Ra3Fe3TaSi2O14 (P321) was studied in HSE06, where its calculated bandgap equals 4.09 eV. HfTa2TiSi2 (Pmc21) was studied in BEEF-vdW, where its calculated bandgap equals 0.00 eV.